DFT (r2SCAN) run on W₃O₅ in P2₁/c finished: magnetic moment = 0.00 μB per atom
DFT (PBEsol) run on keatite (silica), uniaxial strain ε = +1.5% along [001] finished: energy relative to the unstrained cell = 0.015 meV/atom, uniaxial stress, positive in tension = 0.310 GPa
hybrid DFT (HSE06) run on BaAuGe in P6̄m2 finished: density of states within about 0.2 eV of the Fermi level = 0.688 states/eV per atom, mean Fermi velocity = 4.323 10⁵ m/s
DFT (r2SCAN) run on Mg₃CrRh₄ in P4/mmm finished: magnetic moment = 0.00 μB per atom
DFT (r2SCAN) run on TiNbB in Cmcm, (111) surface finished: surface energy = 2.52 J/m²
r2SCAN with hybrid band edges run on amorphous Y0.7Hf0.3O1.65 on GaN (remark: a learned potential made the glass) finished: hole barrier = 1.091 eV
r2SCAN+U+rVV10 run on TlMnTiCl6 in Cc finished: nearest neighbours (Ti–Cl) = 2.43 Å, nearest neighbours (Mn–Cl) = 2.52 Å, nearest neighbours (Tl–Cl) = 3.13 Å
r2SCAN+U run on Ca₃Mo₂O₇ in Cc finished: mean linear thermal expansion (1000 K) = 9.4 ppm/K
hybrid DFT (HSE06) run on ilmenite-type zinc metagermanate, (112̄0) in-plane biaxial strain of -0.75% finished: calculated smallest direct gap = 4.604 eV, median energy of the optical transitions = 12.29 eV
r2SCAN shifted to the HSE06 gap run on Tb₂SiO₄Se in Pbcm finished: refractive index at 589 nm (along a) = 2.26, refractive index at 589 nm (along b) = 2.25, refractive index at 589 nm (along c) = 2.22
PBE0 run on monoclinic zirconia, complex formed by aluminum substituting for zirconium and germanium substituting for zirconium (remark: the host may rearrange around Al_Zr–Ge_Zr(+2); the host may rearrange around Al_Zr(+1)) finished: binding energy (positive if they attract) (Al_Zr(+1) + Ge_Zr(+1) → Al_Zr–Ge_Zr(+2)) = 0.41 eV
DFT (r2SCAN) run on PrV₂Al₂₀ in Fd3̄m finished: absorption of a small sphere in water (400 to 700 nm) = 11 μm²/μm³, absorption of a small sphere in water (700 to 1350 nm) = 2.4 μm²/μm³